{"compound": "SrPd3Sn2", "space_group": "P6/mmm", "method": "r²SCAN", "heat of formation [eV atom⁻¹]": -0.67}
{"compound": "triclinic C18H46Cl2N2O2Si2", "space_group": "P-1, triclinic", "method": "r2SCAN+rVV10", "44 component of the elastic stiffness tensor in Voigt notation [GPa]": 10.1, "55 component of the elastic stiffness tensor in Voigt notation [GPa]": 4.8, "66 component of the elastic stiffness tensor in Voigt notation [GPa]": 4.2, "14 component of the elastic stiffness tensor in Voigt notation [GPa]": -1.6, "15 component of the elastic stiffness tensor in Voigt notation [GPa]": 0.8, "16 component of the elastic stiffness tensor in Voigt notation [GPa]": 0.4}
{"compound": "Tl4InI5 (thallium indium iodide)", "system": "slab cut parallel to the (010) plane, ~10 Å thick", "method": "r²SCAN", "ionisation energy [eV]": 5.05}
{"compound": "monoclinic Ag4Hg2Ge2PS7", "space_group": "C2, monoclinic", "system": "middle impurity pair", "method": "HSE06", "remark": "doubtful", "computed widest gap in the density of states around EF [eV]": 0.568}
{"compound": "WZ gallium(III) arsenide", "system": "(11-20) biaxial strain, ε = -1%", "experimental value": "unstrained GaAs (F-43m): thermal conductivity = 0.46 W/(cm K), or 46 W/(m K) (300 K), thermal conductivity = 46 W/(m K) (typical value)", "method": "r²SCAN", "remark": "doubtful: two programs disagree under PBEsol", "lattice thermal conductivity (κxx + κyy + κzz)/3 at 300 K [W/(m K)]": 40.68, "lattice thermal conductivity κL along c at 300 K [W/(m K)]": 41.26, "mean phonon thermal conductivity κph at 300 K, excluding phonon-isotope scattering [W/(m K)]": 41.59}
{"compound": "cubic Ti-Co-Ru-Sn compound TiCoRuSn", "space_group": "F-43m, cubic", "method": "r²SCAN", "average QTAIM atomic volume of Ti [Å³]": 9.7, "average QTAIM atomic volume of Co [Å³]": 13.6, "average QTAIM atomic volume of Ru [Å³]": 19.2, "average QTAIM atomic volume of Sn [Å³]": 16.7}
{"compound": "ferberite (iron(II) tungstate)", "space_group": "P2/c, monoclinic", "experimental value": "formation enthalpy = -1155 kJ/mol (298 K)", "method": "HSE06+D3", "remark": "D3 may have made this false", "heat of formation [eV atom⁻¹]": -2.01}
{"compound": "NaAcRuH6", "space_group": "P3m1", "method": "r²SCAN", "E_above_hull [meV per atom]": 0.0, "E_coh [eV atom⁻¹]": 3.28, "ρ [g/cm3]": 5.88, "formation energy with SOC [eV atom⁻¹]": -0.509}
{"compound": "rhombohedral Au-Ga compound Au6Ga", "space_group": "R-3, rhombohedral", "method": "r²SCAN", "NN Au–Ga separation [angstrom]": 2.65}
{"compound": "orthorhombic Y-Zn compound Y3Zn8", "space_group": "Immm, orthorhombic", "method": "r²SCAN", "44 component of the elastic stiffness tensor in Voigt notation [GPa]": 40.9, "55 component of the elastic stiffness tensor in Voigt notation [GPa]": 55.8, "66 component of the elastic stiffness tensor in Voigt notation [GPa]": 48.9}
{"compound": "Zr2BS MAX phase", "method": "r²SCAN", "K0 [GPa]": 148}
{"compound": "tetragonal Mn-Ga compound MnGa2", "space_group": "P4/mmm, tetragonal", "method": "GGA-PBEsol", "shear modulus G [GPa]": 59, "Young's modulus (Y) [GPa]": 151}
{"compound": "tetragonal Cu2ZnGeTe4", "space_group": "I-42m, tetragonal", "system": "Mn atom occupying a Ge lattice site (Mn_Ge), 1-in-4 replacement", "method": "GGA-PBEsol", "remark": "doubtful: it includes the strain energy of another functional's geometry", "substitution energy E_sub [eV]": 0.16}
{"compound": "Hg2Co2SF6", "space_group": "Fd-3m", "method": "r2SCAN+U", "average Hg Bader charge [e]": 0.97, "average Co Bader charge [e]": 1.56, "average S Bader charge [e]": -0.35, "average F Bader charge [e]": -0.79}
{"compound": "monoclinic Tl3CuZn2F9 (thallium copper zinc fluoride)", "space_group": "C2/m, monoclinic", "method": "r2SCAN shifted to the HSE06 gap", "photon energy hν at the 1 per micron onset of direct absorption [eV]": 3.29, "computed absorption onset energy minus bandgap [eV]": 0.13, "photon energy hν at the 10 per micron onset of direct absorption [eV]": 5.12, "α_dir(589 nm) [per μm]": 0.00, "limiting efficiency of a 0.5-micrometre-thick solar cell based on the direct absorption spectrum [%]": 1.9}
{"compound": "a-Ge18As26S56", "method": "r2SCAN+rVV10", "remark": "a learned potential made the glass", "mass density [g/cm3]": 3.043, "Young's modulus (Y) [GPa]": 16.5, "average CN": 2.62, "average bond distance [angstrom]": 2.287, "formation energy [eV atom⁻¹]": -0.158}